Q: What does r2SCAN give for CaLa2Cu intermetallic (P4/mmm, tetragonal)?
A: The E_hull is 53 meV/atom, the atomisation energy per atom is 3.49 eV per atom, the DOS at E_F is 0.89 per eV per atom, the γ_band is 8.36 mJ/(mol K²) and the density is 4.78 g/cm^3.